Formula  Space group  Functional  Energy above hull (E_hull) [meV per atom]  Cohesive energy of the solid [eV/atom]  N(E_F) [per eV per atom]  Bare electronic specific heat coefficient γ [mJ/(mol K²)]  Volumetric mass density [g cm⁻³]
trigonal Br1 Cl1 P1 Sc2  No. 156  r²SCAN+rVV10  2  4.97  0.28  3.30  3.53
tetragonal Ga1 Ge4 Ru5  No. 123  r²SCAN  22  5.25  0.22  5.2  10.6